compound & space group & method & result \\
\hline
ordered Ba$_{1.5}$Sr$_{1.5}$BiN & P6$_3$/mmc, no. 194 & a photodiode's simulation (drift-diffusion, with HSE06's gap and carriers and r2SCAN+rVV10's spectrum) & bandwidth (BW) as a photodiode 5.44 GHz; η × f$_{3dB}$ 5.08 GHz; photodiode saturation current density 1586.3 A/cm²; quantum efficiency at a wavelength of 980 nm 93 % \\
BPSi$_2$ & I$\bar{4}$2d, no. 122 & a photodiode's simulation (drift-diffusion, with HSE06's gap and AMSET on r2SCAN's bands) & bandwidth (BW) as a photodiode 84.36 GHz; η × f$_{3dB}$ 1.96 GHz; photodiode saturation current density 8946.2 A/cm²; quantum efficiency at a wavelength of 580 nm 2 % \\